Computed values

DFT (PBE) predicts that HfSiO4 (F-43m) has a unit-cell volume (Z = 4) of 560.4 Å³.
DFT (r2SCAN) gives BaTiN2 (P4/nmm) a volume of the conventional unit cell (8 atoms) of 127.7 Å³ and a volume per atom of 15.96 Å³.
DFT (r2SCAN) predicts that ordered Ba0.5Sr0.5HfN2 (P4mm) has a cell volume V (8 atoms) of 138.4 Å³.
PBE+D3 gives In2GaSb3 (P3m1) a unit cell volume of 203.5 Å³ and a number of atoms in the cell of 6.
DFT (PBEsol) predicts that Sc3AlN4 (Pm-3m) has a volume of the unit cell of 84.45 Å³, a number of formula units Z of 1 and a volume per atom of 10.56 Å³.
MS1 predicts that Al5Bi3Se3 (Pmm2) has a cell volume of 335.3 Å³, a number of formula units Z of 1 and a volume per atom of 30.48 Å³.
r²SCAN+rVV10 predicts that SrCo2N2 (I4/mcm) has a volume of the unit cell (20 atoms) of 294.8 Å³.
DFT (PBE) gives ScGaN2 (P4/mmm) a unit cell volume of 43.34 Å³ and a number of formula units Z of 1.
PET-OMAD-S (machine-learned potential) gives GaAs (P4_2/mnm) a volume of the conventional unit cell (Z = 4) of 191.9 Å³.
DFT (r2SCAN) predicts that Ti3NiSi3 (C2/m) has a unit-cell volume (28 atoms) of 395.6 Å³.
r²SCAN+rVV10 predicts that KLiCdSe2 (C2/m) has a unit cell volume of 550.4 Å³, a number of formula units Z of 4 and a volume per atom of 27.52 Å³.
DFT (r2SCAN) predicts that Sc2O3 (P-42_1c) has a cell volume V of 285.5 Å³ and a number of atoms in the cell of 20.
DFT-LDA predicts that Rb2HgTe (Fm-3m) has a volume of the conventional unit cell of 562.7 Å³, a number of atoms in the cell of 16 and a volume per atom of 35.17 Å³.
DFT (r2SCAN) predicts that SrNiSeO6 (P312) has a volume of the conventional unit cell (9 atoms) of 110.3 Å³.
DFT (r2SCAN) predicts that KNi5Cu3 (P63/mmc) has a unit cell volume (Z = 2) of 270.4 Å³.
EAM (force field) gives Cu (I4/mmm) (remark: doubtful: it relaxed to a cell whose proportions differ from the given one's by over 8%) a cell volume V (2 atoms) of 24.83 Å³.
DFT (r2SCAN) gives Ti5TaCo6 (Cmmm) a volume of the unit cell (Z = 2) of 324.6 Å³ and a volume per atom of 13.52 Å³.
DFT (r2SCAN) predicts that Hf6Hg4C5 (P-3m1) has a cell volume of 247.7 Å³, a number of atoms in the cell of 15 and a volume per atom of 16.51 Å³.
HISS predicts that Sc2SnS4 (C2/m) has a conventional cell volume of 328.6 Å³ and a number of atoms in the cell of 14.
MACE-MPA-0 (machine-learned potential) predicts that GeSi2 (C2/m) has a unit-cell volume of 255.5 Å³ and a number of formula units Z of 4.
DFT-LDA predicts that Ag6S2Se (I4/mmm) has a cell volume (Z = 2) of 339.2 Å³ and a volume per atom of 18.85 Å³.
MACE-MPA-0 (machine-learned potential) gives ScIrSi3 (I4mm) a cell volume of 162.4 Å³, a number of atoms in the cell of 10 and a volume per atom of 16.24 Å³.
r²SCAN+rVV10 predicts that Cs2VI6 (I4/mmm) has a cell volume (18 atoms) of 728.5 Å³.
DFT (PBEsol) predicts that CdIn2SnO6 (P-6m2) has a volume of the conventional unit cell of 138.0 Å³ and a number of atoms in the cell of 10.